compound  symmetry  method  r.m.s. velocity on the Fermi surface [10⁵ m/s]  plasma frequency along the a axis [eV]  ωp,b [eV]  plasma energy along the c direction [eV]
Ni3RhGa4  R3  DFT-r2SCAN  3.74  3.91  3.91  4.32